Computed values

Formula; Space group; System; Functional; Theoretical Kane energy EP of the lowest direct interband transition [eV]
TaTiCrO6; P42nm; gap: HSE06, wavelength: 193, thickness: 500; r²SCAN; 0.00
RbSbS3; P21; gap: HSE06, wavelength: 589, thickness: 500; r2SCAN+rVV10; 0.01